Calculated properties

crystal	space group	functional	result
Pt7CaBa2B2	R-3m, no. 166	DFT (r2SCAN)	PDOS(EF) of barium 5d orbitals per eV per atom of Ba 0.17; PDOS(EF) of calcium 3d orbitals per eV per atom of Ca 0.055; PDOS(EF) of platinum 5d orbitals per eV per atom of Pt 0.12; PDOS(EF) of boron 2p orbitals per eV per atom of B 0.16
Zn2Cu3Nb	P4/mmm, no. 123	DFT (r2SCAN)	PDOS(EF) of niobium 4d orbitals per eV per atom of Nb 1.07; PDOS(EF) of copper 3d orbitals per eV per atom of Cu 0.11; PDOS(EF) of zinc 3d orbitals per eV per atom of Zn 0.008
Mn2HfGe2	I4/mmm, no. 139	DFT (r2SCAN)	PDOS(EF) of hafnium 5d orbitals per eV per atom of Hf 0.57; PDOS(EF) of manganese 3d orbitals per eV per atom of Mn 0.66; PDOS(EF) of germanium 4s orbitals per eV per atom of Ge 0.007; PDOS(EF) of germanium 4p orbitals per eV per atom of Ge 0.13
Ga3AgSr	Cmcm, no. 63	DFT (r2SCAN)	PDOS(EF) of strontium 4d orbitals per eV per atom of Sr 0.32; PDOS(EF) of silver 4d orbitals per eV per atom of Ag 0.069; PDOS(EF) of gallium 4s orbitals per eV per atom of Ga 0.065; PDOS(EF) of gallium 4p orbitals per eV per atom of Ga 0.31
Al3AuLa2	Fmmm, no. 69	DFT (r2SCAN)	PDOS(EF) of lanthanum 5d orbitals per eV per atom of La 1.13; PDOS(EF) of lanthanum 4f orbitals per eV per atom of La 0.073; PDOS(EF) of gold 5d orbitals per eV per atom of Au 0.11; PDOS(EF) of aluminum 3p orbitals per eV per atom of Al 0.48
In19Pd2La5	P4/mmm, no. 123	DFT (r2SCAN)	PDOS(EF) of lanthanum 5d orbitals per eV per atom of La 0.52; PDOS(EF) of lanthanum 4f orbitals per eV per atom of La 0.14; PDOS(EF) of palladium 4d orbitals per eV per atom of Pd 0.19; PDOS(EF) of indium 5s orbitals per eV per atom of In 0.081; PDOS(EF) of indium 5p orbitals per eV per atom of In 0.28
CuIr3Ti4	Fmmm, no. 69	DFT (r2SCAN)	PDOS(EF) of titanium 3d orbitals per eV per atom of Ti 0.96; PDOS(EF) of iridium 5d orbitals per eV per atom of Ir 0.32; PDOS(EF) of copper 3d orbitals per eV per atom of Cu 0.089
Ga5RuLa	P4/mmm, no. 123	DFT (r2SCAN)	PDOS(EF) of lanthanum 5d orbitals per eV per atom of La 0.33; PDOS(EF) of lanthanum 4f orbitals per eV per atom of La 0.085; PDOS(EF) of ruthenium 4d orbitals per eV per atom of Ru 0.54; PDOS(EF) of gallium 4s orbitals per eV per atom of Ga 0.028; PDOS(EF) of gallium 4p orbitals per eV per atom of Ga 0.21
AlRh2Sc	Fm-3m, no. 225	DFT (r2SCAN)	PDOS(EF) of scandium 3d orbitals per eV per atom of Sc 0.15; PDOS(EF) of rhodium 4d orbitals per eV per atom of Rh 0.073; PDOS(EF) of aluminum 3p orbitals per eV per atom of Al 0.13
Pt3In	I4/mmm	DFT (r2SCAN)	PDOS(EF) of platinum 5d orbitals per eV per atom of Pt 0.82; PDOS(EF) of indium 5s orbitals per eV per atom of In 0.015; PDOS(EF) of indium 5p orbitals per eV per atom of In 0.12
Sc3P2S	P-3m1, no. 164	DFT (r2SCAN)	PDOS(EF) of scandium 3d orbitals per eV per atom of Sc 0.41; PDOS(EF) of phosphorus 3p orbitals per eV per atom of P 0.054; PDOS(EF) of sulfur 3p orbitals per eV per atom of S 0.046
Cu3SiO4	I-42m, no. 121	DFT (r2SCAN)	PDOS(EF) of copper 3d orbitals per eV per atom of Cu 1.26; PDOS(EF) of silicon 3p orbitals per eV per atom of Si 0.031; PDOS(EF) of oxygen 2p orbitals per eV per atom of O 0.25
YNi2Rh3	P6/mmm	DFT (r2SCAN)	PDOS(EF) of yttrium 4d orbitals per eV per atom of Y 0.23; PDOS(EF) of nickel 3d orbitals per eV per atom of Ni 0.88; PDOS(EF) of rhodium 4d orbitals per eV per atom of Rh 1.00
SnNi5La	P6_3/mmc, no. 194	DFT (r2SCAN)	PDOS(EF) of lanthanum 5d orbitals per eV per atom of La 0.28; PDOS(EF) of lanthanum 4f orbitals per eV per atom of La 0.075; PDOS(EF) of nickel 3d orbitals per eV per atom of Ni 0.68; PDOS(EF) of tin 5s orbitals per eV per atom of Sn 0.053; PDOS(EF) of tin 5p orbitals per eV per atom of Sn 0.42
Hf5Ge3	P6_3/mcm, no. 193	DFT (r2SCAN)	PDOS(EF) of hafnium 5d orbitals per eV per atom of Hf 0.51; PDOS(EF) of germanium 4s orbitals per eV per atom of Ge 0.007; PDOS(EF) of germanium 4p orbitals per eV per atom of Ge 0.074
Ni15Mn4Ta	P4/mmm, no. 123	DFT (r2SCAN)	PDOS(EF) of tantalum 5d orbitals per eV per atom of Ta 0.31; PDOS(EF) of manganese 3d orbitals per eV per atom of Mn 0.14; PDOS(EF) of nickel 3d orbitals per eV per atom of Ni 0.47